First-principles data

With HSE06 + spin-orbit coupling, we obtain for ScSbTe3 (space group No. 62) an electrical conductivity per relaxation time σ/τ of the undoped material at 600 K of 0.00069 ×10¹⁸ per Ω m s and an electrical conductivity per relaxation time σ/τ of the undoped material at 900 K of 0.024 ×10¹⁸ per Ω m s.
Calculations on Bi14Mo5O36 (space group C2) with r²SCAN yield a refractive index for light polarized at θ = 44° from z and φ = 180° from x of 2.307, an index of refraction for b-polarized light of 2.308 and a refractive index for light polarized at θ = 46° from z and φ = 0° from x of 2.320.